Computed values

PET-OMat-S (machine-learned potential) predicts that Ce2MnIr2 in C2/m, no. 12 has a unit cell volume of 206.2 Å³ and a number of atoms in the cell of 10.

revTPSS gives Ni2TaAl in Fm-3m a unit cell volume (16 atoms) of 207.0 Å³.

rev-vdW-DF2 predicts that IrSeF in P3m1, no. 156 has a unit cell volume (Z = 1) of 50.23 Å³.

PBEsol predicts that Mg2ZrZn6 in P6/mmm, no. 191 has a unit cell volume (Z = 1) of 146.9 Å³ and a volume per atom of 16.32 Å³.